Computed values

HSE06+D3 gives BaSn3S4 [P2_1/m] a volume of the unit cell of 390.9 Å³, a number of atoms in the cell of 16 and a volume per atom of 24.43 Å³. rev-vdW-DF2 predicts that alpha-Ta2C [P-3m1] has a unit-cell volume (3 atoms) of 41.22 Å³.